DFT results

Calculations on CuVO4 [Imma] with r²SCAN yield a unit cell volume of 259.3 Å³ and a number of formula units Z of 4.
With r²SCAN, we obtain for AlGa2P3 [Cmc21] a volume of the conventional unit cell (Z = 4) of 488.9 Å³.
Calculations on Ga4TiCa [P6/mmm] with PET-OMat-S (machine-learned potential) yield a volume of the conventional unit cell of 113.4 Å³, a number of atoms in the cell of 6 and a volume per atom of 18.90 Å³.
Calculations on GeScSbSe [P3m1] with SevenNet-l3i5+D3(BJ) (machine-learned potential) yield a unit cell volume (Z = 1) of 112.9 Å³.
Calculations on Ir2Si3 [P63/mmc] with r²SCAN yield a cell volume (Z = 2) of 152.0 Å³.
With PW91, we obtain for Rh [Fm-3m] a unit cell volume (4 atoms) of 56.42 Å³ and a volume per atom of 14.10 Å³.
With r²SCAN+rVV10, we obtain for Ga4O5F2 [C2/m] a unit cell volume of 464.2 Å³, a number of formula units Z of 4 and a volume per atom of 10.55 Å³.
Calculations on MgBi2O6 [P42/mnm] with GGA-PBEsol yield a volume of the unit cell (18 atoms) of 230.7 Å³.
With r²SCAN+rVV10, we obtain for CdCaSe2 [Pmn21] a volume of the conventional unit cell of 251.4 Å³ and a number of atoms in the cell of 8.
With r²SCAN+rVV10, we obtain for Bi4Sn2Pt3Rh3 [C2/m] a unit-cell volume of 500.6 Å³, a number of atoms in the cell of 24 and a volume per atom of 20.86 Å³.
Calculations on SnLi5 [P6/mmm] with r²SCAN yield a unit-cell volume (Z = 1) of 109.3 Å³.
With r²SCAN, we obtain for Pb2PtNa [Cmcm] a cell volume (16 atoms) of 398.7 Å³.
With r²SCAN, we obtain for Ti3Cd2O8 [C2/m] a volume of the unit cell (Z = 2) of 312.5 Å³ and a volume per atom of 12.02 Å³.
Calculations on In5NAs4 [I4/mmm] with GGA-PBEsol yield a cell volume of 416.8 Å³ and a number of atoms in the cell of 20.
With GGA-PBEsol, we obtain for Zn3AsCl3 [Pm] a unit cell volume of 175.2 Å³, a number of atoms in the cell of 7 and a volume per atom of 25.04 Å³.
Calculations on KLi [Pm-3m] with GGA-PBEsol yield a unit cell volume of 88.92 Å³, a number of formula units Z of 1 and a volume per atom of 44.46 Å³.
With HSE, we obtain for Pd2NiCoZr2Ge3 [Amm2] a volume of the unit cell of 276.8 Å³ and a number of formula units Z of 2.
With r²SCAN, we obtain for Cr4InCuS8 [F-43m] a volume of the conventional unit cell (56 atoms) of 1022 Å³ and a volume per atom of 18.25 Å³.
With GGA-PBEsol, we obtain for SnGe3O8 [Cmmm] a unit cell volume of 242.9 Å³ and a number of formula units Z of 2.
Calculations on tantalum diarsenide (TaAs2) [P6422] with GGA-PBEsol yield a cell volume of 147.5 Å³ and a number of formula units Z of 3.
With r²SCAN, we obtain for Cd4SSe2Te [P-4m2] a unit-cell volume of 235.3 Å³ and a number of atoms in the cell of 8.
With GGA-PBE, we obtain for Pd2Ru [P-3m1] a unit cell volume of 177.7 Å³, a number of atoms in the cell of 12 and a volume per atom of 14.81 Å³.
With PET-OMat-S (machine-learned potential), we obtain for InMn5 [Cmmm] a volume of the unit cell of 155.6 Å³ and a number of formula units Z of 2.
Calculations on BaCdW2O8 [I-4m2] with HSE yield a conventional cell volume (Z = 2) of 408.7 Å³ and a volume per atom of 17.03 Å³.
With MACE-MPA-0 (machine-learned potential), we obtain for La2Ni8ZnGa [P-6m2] a conventional cell volume of 179.9 Å³ and a number of formula units Z of 1.
Calculations on X2-yttrium oxyorthosilicate with r²SCAN yield a unit cell volume (Z = 8) of 859.5 Å³.
With r²SCAN+U, we obtain for V4CoNiO12 [P1] a unit cell volume (Z = 1) of 238.3 Å³ and a volume per atom of 13.24 Å³.
With r²SCAN, we obtain for HfMnNiAl5 [I4mm] a unit-cell volume (16 atoms) of 237.1 Å³.
With mBEEF, we obtain for Pb3Sr [Pm-3m] a conventional cell volume (4 atoms) of 124.8 Å³.
With B3LYP, we obtain for beta-yttrium(III) fluoride a cell volume (Z = 4) of 205.8 Å³ and a volume per atom of 12.86 Å³.
Calculations on β-HfB2O5 with HSE06+D3 yield a cell volume (32 atoms) of 266.9 Å³ and a volume per atom of 8.340 Å³.
With r²SCAN, we obtain for diindium selenide (In2Se) [P-3m1] a unit cell volume (Z = 1) of 82.64 Å³.